Computed values

vdW-DF-cx gives SrAg2Au (R3m) a unit-cell volume (hexagonal axes, 12 atoms) of 288.1 Å³.
r2SCAN predicts that ZrTi6Ge4 (R-3m) has a unit-cell volume (hexagonal axes) of 549.1 Å³ and a number of atoms in the cell of 33.
LDA predicts that orthorhombic In<sub>4</sub>PAs<sub>2</sub>Sb (Pmm2, #25) has a unit-cell volume of 223.1 Å³, a number of formula units Z of 1 and a volume per atom of 27.89 Å³.
r2SCAN+rVV10 predicts that Pb2CuTeO6 (I4/m) has a unit-cell volume (Z = 2) of 255.5 Å³.